Computed values

Q: What does r2SCAN give for MgGeO3 (R32)?
A: The unit cell volume (hexagonal axes) is 289.1 Å³, the number of atoms in the cell is 30 and the volume per atom is 9.635 Å³.

Q: What does r2SCAN give for IrPtAlSi3 (R3m)?
A: The cell volume (hexagonal axes, Z = 3) is 282.8 Å³.

Task: estimate the r2SCAN result for H6InGaN2F6 (Cm).
Answer: unit cell volume 315.8 Å³ and number of formula units Z 2

Task: estimate the r2SCAN result for HfPd6Zn5 (Cmmm).
Answer: unit cell volume 350.6 Å³ and number of formula units Z 2

Q: What does PET-OMat-S (machine-learned potential) give for hcp Cd (P63/mmc)?
A: The volume of the conventional unit cell (2 atoms) is 45.34 Å³ and the volume per atom is 22.67 Å³.

Q: What does PBEsol give for Sr2TiRuO6 (I4/mmm)?
A: The unit cell volume is 236.5 Å³ and the number of formula units Z is 2.

Task: estimate the r2SCAN result for Fe2SbSe3 (Pm).
Answer: cell volume (Z = 1) 121.6 Å³ and volume per atom 20.27 Å³

Task: estimate the r2SCAN result for Ni6Al3Si (R3m).
Answer: cell volume (hexagonal axes) 336.3 Å³ and number of formula units Z 3